Al2AsBi [R3m] by PBEsol → cell volume (hexagonal axes) 326.4 Å³, number of formula units Z 3
ilmenite-type TiZnO3 [R-3] by PBEsol → unit cell volume (hexagonal axes) 307.0 Å³, number of formula units Z 6
TmWO7P [R-3m] by r2SCAN+rVV10 → volume of the conventional unit cell (hexagonal axes) 901.8 Å³, number of atoms in the cell 60
niobium gallium germanide (Nb6GaGe) [Pm-3] by PBEsol → volume of the conventional unit cell (8 atoms) 133.4 Å³
Zr-Pt compound ZrPt [Cmcm] by MACE-MPA-0 (machine-learned potential) → unit cell volume 154.9 Å³, number of atoms in the cell 8
Re2La2Si2C [C2/m] by r2SCAN → cell volume V (14 atoms) 271.6 Å³
SbNbTe4 [Cmmm] by SevenNet-0 (machine-learned potential) (remark: doubtful: it relaxed to a cell whose proportions differ from the given one's by over 8%) → unit cell volume 415.2 Å³, number of atoms in the cell 12, volume per atom 34.60 Å³
strontium aluminum silicide (SrAlSi) [Cmcm] by r2SCAN → cell volume V (12 atoms) 278.8 Å³
SrAs2O4 [P2_1/c] by HSE06 → volume of the unit cell (14 atoms) 230.0 Å³
lanthanum aluminum germanide (LaAl3Ge) [P4/mmm] by PBE → conventional cell volume 210.6 Å³, number of atoms in the cell 10
vanadium boride (VB3) [C2/m] by PET-OMat-S (machine-learned potential) → volume of the unit cell 124.8 Å³, number of formula units Z 4
hcp Ru [P63/mmc] by GFN1-xTB (tight binding) → unit cell volume (2 atoms) 28.14 Å³